{"compound": "Ge/Si0.71875Ge0.1875Sn0.09375 interface, coherently strained to (001)-oriented Ge", "method": "HSE06 + SOC", "computed bandgap of the first layer [eV]": 0.716}